Simulation summary

| Crystal | Space group | Method | Result |
|---|---|---|---|
| hexagonal Sc5Te3 | #193 | r2SCAN meta-GGA | relative change in magnetic moment per unit volumetric strain, (dM/M)/(dV/V) 1.51; inverse volume compressibility 74.4 GPa |
| 2D heterostructure PtSTe/WS2 | - | r2SCAN+rVV10 | interlayer adhesion energy 16.1 meV/Å²; d_int 3.62 Å; interface dipole -0.0968 eV |